Simulation summary

crystal & symmetry & case & theory & result & experiment \\
\hline
rock-salt PbSe & Fm-3m & -3.6% uniaxial strain along [111], other dimensions held & PET-OMAD-S (machine-learned potential) & wavenumber of the lowest-lying optical phonon at the Brillouin zone centre (negative if imaginary) 63.55 1/cm & - \\
CaO4Ti2 & #62 & - & r2SCAN+U shifted to the HSE06 gap & refractive index along the a axis at 589 nm 2.20; refractive index along the b axis at 589 nm 2.25; RI at 589 nm (along c) 2.34 & - \\
AlCaSiZn2 & #44 & - & r²SCAN & wavelength of the dip in R(λ) 400 nm; minimum reflectance of the dip 54 % & - \\
AcInLi2S4 & #121 & - & r2SCAN + SOC & spin splitting ΔE_VB 0.00 meV; conduction-electron spin splitting 72 meV & - \\
GeO8Sn3 & #71 & H interstitial (H_i) & HSE06 & transition level ε(+/0) measured from the VBM 2.87 eV; transition level ε(+/0) measured down from the CBM 0.02 eV & - \\
GePd2SbSr & #129 & - & r²SCAN & average Sr Bader charge 1.42 e; average Pd Bader charge -0.66 e; average Ge Bader charge 0.00 e; average Sb Bader charge -0.11 e & - \\
Mo3Nb & #225 & - & phonons alone in PBEsol, at 300 K, with spin-orbit coupling & electron-phonon resistivity at 300 K (SOC included) 5.76 μΩ·cm; electron mean free path at 300 K including spin-orbit coupling 13.9 nm & - \\
IrO2 & Pbcn & - & r2SCAN+rVV10 & density 11.93 g/cc; cohesive energy (E_coh) 5.33 eV/atom; density of states at the Fermi level 0.664 per eV per atom & IrO2 (tetragonal, P42/mnm): density 11.72 g/cm³, cohesive energy 4.6736 eV per atom (0 K) \\
AgAuSc & #123 & - & SevenNet-0 (machine-learned potential) & atomic volume 18.8 Å³/atom & - \\
Cl6HfNi & #163 & at 600 kelvin & r2SCAN+U+rVV10 & size of cubic forces relative to harmonic forces in per cent for classical thermal motion 27; four-phonon percentage of the total scattering rate of heat-carrying phonons 17; percentage of lattice thermal conductivity from wave-like tunnelling 15 & - \\
Ag2CuO4P & #9 & - & r2SCAN+rVV10 & magnetic moment 0.00 μB per atom & - \\
Zn4TeSe2S & I-42m & - & r²SCAN & B_0 63 GPa & - \\
titanium(III) oxychloride & #59 & - & r²SCAN & spin moment per Ti atom 0.65 μB & - \\
CsCuK4Sb2 & #166 & - & r2SCAN+rVV10 & calculated VBM–CBM gap 1.40 eV & - \\
Ag2LaY2 & #63 & - & r²SCAN & V_zz at the La nucleus 6.90 ×10²¹ V/m²; η_Q(La) 0.48; magnitude of C_Q(La) 34.4 MHz; position of the highest-frequency peak in the lanthanum NQR spectrum 7.19 MHz & - \\
C12H16F6N2O4V2 & P-1 & - & r2SCAN+rVV10 & B_0 32 GPa & - \\
Ba3In2Mg & #123 & - & r²SCAN & barium 5p occupation number per atom 6.0; occupied Ba 5p band center relative to the Fermi level -14.13 eV; indium 5s occupation number per atom 1.7; occupied In 5s band center relative to the Fermi level -5.00 eV; indium 5p occupation number per atom 2.7; occupied In 5p band center relative to the Fermi level -0.97 eV & - \\
Br2Cu2IRb & #11 & - & r2SCAN+rVV10 & energy above hull (E_hull) 0.0 meV per atom; cohesive energy (E_coh) 3.10 eV/atom; density 4.88 g/cc; ΔE_f with SOC -0.842 eV/atom & - \\
MoRu2 & #194 & - & r²SCAN & resistivity–mean free path product along the worst axis 10.7 ×10⁻¹⁶ Ω m² & - \\
Co3Ir & P63/mmc & - & r²SCAN & reflectance at 450 nm 69 %; reflectance at 550 nm 65 %; reflectance at 633 nm 65 %; reflectance at 650 nm 65 % & - \\
zinc-blende silicon carbide & - & complex formed by O substituting for C and a C vacancy (OC–VC) & HSE06 & binding energy E_b (Fermi energy at the valence band edge, positive means attraction) -1.61 eV; binding energy E_b (Fermi energy at mid-gap, positive means attraction) -0.09 eV; binding energy E_b (Fermi energy at the conduction band edge, positive means attraction) 2.16 eV; binding energy E_b (neutral pair from neutral constituents, positive means attraction) 2.16 eV & - \\
SrSbS2F & P-1 & Sr on Sb's site, site 2i at 0.27 0.6 0.63 & HSE06 & transition level ε(+/-) measured from the VBM 1.43 eV; transition level ε(+/-) measured down from the CBM 0.63 eV & - \\
Ag3SbF12 & P-1 & - & r²SCAN & energy above hull (E_hull) 2 meV per atom; cohesive energy (E_coh) 3.08 eV/atom; density 4.74 g/cc; ΔE_f with SOC -1.725 eV/atom & - \\
Ge5P6Sn & #8 & under an applied pressure of 6 GPa & HSE06+D3(BJ) & atomic volume 19.4 Å³/atom & - \\